Task: estimate the DFT-PBEsol result for cubic chromium triiodide [Pm-3m].
Answer: volume of the unit cell (Z = 1) 123.1 Å³

Task: estimate the r²SCAN+rVV10 result for tetragonal Au$_2$Sn$_2$O$_3$ [P4/nmm].
Answer: volume of the unit cell 195.9 Å³ and number of formula units Z 2

Q: What does PET-OMAD-S (machine-learned potential) give for post-perovskite CaPtO$_3$?
A: The volume of the unit cell is 225.8 Å³ and the number of formula units Z is 4.

Q: What does WC give for tetragonal TaPt$_6$Ga [P4/mmm]?
A: The volume of the unit cell (8 atoms) is 122.0 Å³.